formula & theory & result \\
\hline
Cu(111) [Fm3̄m]/SnNb₂O₆(001) [C2/c] interface & r2SCAN+rVV10 & shortest nearest-neighbour distance across the interface 2.10 Å; potential step due to the interface dipole 0.0591 eV \\
TmTl(110) [Pm3̄m]/La₄O₄Se₃(110) [Amm2] interface & r2SCAN+rVV10 & shortest nearest-neighbour distance across the interface 2.02 Å; potential step due to the interface dipole 0.03 eV \\
WSi₂(110) [I4/mmm]/Bi₂Te₃(0001) [R3̄m] interface & r2SCAN+rVV10 & shortest nearest-neighbour distance across the interface 2.76 Å \\
Ru₂Si(001) [Pnma]/Si₃N₄(101̄0) [P6₃/m] interface & r2SCAN+rVV10 & shortest nearest-neighbour distance across the interface 1.84 Å; potential step due to the interface dipole -0.95 eV \\
Bi₂O₂Se(103) [I4/mmm]/AgLaOS(001) [P4/nmm] interface & r2SCAN+rVV10 & shortest nearest-neighbour distance across the interface 2.40 Å \\
ZrPtGe(001) [Pnma]/SrMg₂As₂(0001) [P3̄m1] interface & r2SCAN+rVV10 & shortest nearest-neighbour distance across the interface 2.56 Å; potential step due to the interface dipole 1.82 eV \\
P6422 TaSi2(10-10) on Cmce BaB2Se6(001) & r2SCAN+rVV10 & shortest nearest-neighbour distance across the interface 2.36 Å; potential step due to the interface dipole -1.16 eV \\
C2/m Nb2Se(001) on P42/nmc ZrO2(001) & r2SCAN+rVV10 & shortest nearest-neighbour distance across the interface 2.19 Å; potential step due to the interface dipole -0.34 eV \\